First-principles data

According to DFT-PBEsol, CoPt$_5$Cu$_6$ in P$\bar{6}$2m has an energy of formation of -0.1 eV per atom. At the DFT-r2SCAN level, Sc$_2$RuGe$_2$ in P4/mbm (remark: elastically unstable) shows an elastic constant (C11) of 103 GPa, an elastic constant (C12) of 251 GPa, an elastic constant (C13) of 73.8 GPa, an elastic constant (C33) of 194 GPa, an elastic constant (C44) of 81.8 GPa and an elastic constant (C66) of 99.7 GPa. According to DFT-r2SCAN, SrPd8Zn4 in I4/mmm has an interband ε2 (3 eV) of 11 and an interband ε2 (5 eV) of 4.4. According to DFT-r2SCAN, Ca$_2$BiIrO$_8$ in Cmmm has an energy above hull of 89 meV/atom, a cohesive energy of 4.61 eV/atom, a density of 6.06 g/cm³ and a formation energy with spin-orbit coupling of -1.558 eV/atom. At the DFT-r2SCAN level, BiB$_3$O$_6$ in Pca2$_1$ (T/K = 300) shows a cubic forces at classical thermal displacements percent of harmonic of 10, a four phonon percent of heat carrying phonons scattering of 7 and a tunnelling percent of conductivity of 10. At the DFT-r2SCAN level, NiRuSi in Pnma shows a shear modulus of 103 GPa, a Young's modulus of 272 GPa, a Poisson ratio of 0.32, a density of 8.79 g/cm³, a hydrostatic bulk modulus of 259 GPa and a universal anisotropy index of 0.12. At the DFT-r2SCAN level, TaNbPd$_2$ in Pccm (superlattice with 2/2 periodicity) shows a computed band gap of 0.0 eV. According to DFT-r2SCAN, VRu$_2$Zn in Cmcm has a states at the Fermi level per eV per atom of its element (V 3d) of 0.45, a states at the Fermi level per eV per atom of its element (Ru 4d) of 0.90 and a states at the Fermi level per eV per atom of its element (Zn 3d) of 0.045.